According to r2SCAN, Y2ScInAl8N12 (space group No. 8) has a cell volume V of 578.3 Å³ and a number of formula units Z of 2.
According to PET-OMat-S (machine-learned potential), MnPt4Fe2Co3 (space group P2/m) has a cell volume of 134.1 Å³, a number of formula units Z of 1 and a volume per atom of 13.41 Å³.
According to PBEsol, RaSb2O6 (space group No. 162) has a unit-cell volume (Z = 1) of 147.1 Å³.
At the r2SCAN level, Sc5Ga2 (space group No. 72) shows a unit cell volume (28 atoms) of 600.0 Å³ and a volume per atom of 21.43 Å³.
According to optB86b-vdW+U, ScZr2N3 (space group No. 164) has a cell volume (Z = 1) of 70.64 Å³.
According to PET-OMAD-S (machine-learned potential), RhAl6Ge2 (space group P-62m) has a unit cell volume of 147.2 Å³, a number of atoms in the cell of 9 and a volume per atom of 16.36 Å³.
According to WC, Au2GaAlSe4 (space group No. 121) has a unit-cell volume (16 atoms) of 389.5 Å³.
According to r2SCAN+D3, CsErZnSe3 (space group No. 63) has a volume of the unit cell of 700.8 Å³ and a number of atoms in the cell of 24.
At the r2SCAN+rVV10 level, BrCl2 (space group No. 64) shows a unit cell volume of 665.3 Å³ and a number of formula units Z of 8.
According to PBEsol, SiGe (space group No. 8) has a unit cell volume of 255.3 Å³ and a number of formula units Z of 6.
According to PET-OMat-S (machine-learned potential), TiCo4Ni3Si4 (space group Pm) has a unit cell volume (12 atoms) of 135.9 Å³.
According to MACE-MPA-0 (machine-learned potential), Sn2SiC (space group R3m) has a unit cell volume (hexagonal axes) of 253.7 Å³, a number of formula units Z of 3 and a volume per atom of 21.14 Å³.
According to vdW-DF3-opt2, La3As2Sb (space group No. 164) has a cell volume V of 184.7 Å³ and a number of formula units Z of 1.
At the r2SCAN+rVV10 level, Bi2Sb4S4Te5 (space group No. 8) shows a cell volume of 899.7 Å³ and a number of atoms in the cell of 30.
According to r2SCAN, V2MoSi (space group No. 40) has a volume of the unit cell (16 atoms) of 213.6 Å³.
At the r2SCAN+D4 level, C11H17NO3 (space group No. 1) shows a volume of the conventional unit cell of 270.6 Å³ and a number of formula units Z of 1.